First-principles data

ordered Ba0.5Ca0.5As (space group P-6m2) | vdW-DF3-opt1 | lowest optical phonon at the zone centre (negative if imaginary) 97.60 cm⁻¹
Li2CdSiSe4 (space group I-4), -2.4% uniaxial strain along [100] | HSE06 | lowest optical phonon at the zone centre (negative if imaginary) 60.15 cm⁻¹
Sc2PbHfO6 (space group R3) | HSE06 | lowest optical phonon at the zone centre (negative if imaginary) 78.62 cm⁻¹
BiScSb2S6 (space group R3m) | r²SCAN+D3(BJ) | lowest optical phonon at the zone centre (negative if imaginary) 19.22 cm⁻¹
ordered CuIn0.5Al0.5Te0.5Se1.5 (space group P1) | r2SCAN | lowest optical phonon at the zone centre (negative if imaginary) 58.58 cm⁻¹
Cd4MgZnSe5Te (space group Cm) | r2SCAN | lowest optical phonon at the zone centre (negative if imaginary) 34.41 cm⁻¹
B2PAs (space group P-4m2) | r2SCAN | lowest optical phonon at the zone centre (negative if imaginary) 261.2 cm⁻¹ | mean lattice thermal conductivity at 300 K 419.8 W/(m K) | lattice thermal conductivity across the c axis at 300 K 451.0 W/(m K) | lattice thermal conductivity along the c axis at 300 K 357.3 W/(m K) | mean lattice thermal conductivity at 300 K with a single isotope of each element 448.5 W/(m K)
ordered In0.25Al0.25Ga0.5Sb (space group Amm2) | HSE06 | lowest optical phonon at the zone centre (negative if imaginary) 38.92 cm⁻¹
ordered Cd0.6Zn0.4Te (space group R3m), +3% uniaxial strain along [11-20], other dimensions held | PBEsol | lowest optical phonon at the zone centre (negative if imaginary) 23.00 cm⁻¹
In7NAs6 (space group R3m) | PET-OMat-S (machine-learned potential) | lowest optical phonon at the zone centre (negative if imaginary) 24.51 cm⁻¹
Y2H2SeS3 (space group Pm), -0.75% uniaxial strain along [010] | HSE06+D3(BJ) | lowest optical phonon at the zone centre (negative if imaginary) 56.65 cm⁻¹
C5FeO5 (space group C2/c), at 3 GPa | PET-OMAD-S+D3(BJ) (machine-learned potential) | lowest optical phonon at the zone centre (negative if imaginary) 46.26 cm⁻¹